First-principles data

ZrTiAs [I4/mmm], at 15 GPa | r²SCAN (remark: without LO-TO splitting) | highest-frequency Γ mode without LO–TO splitting: 395 1/cm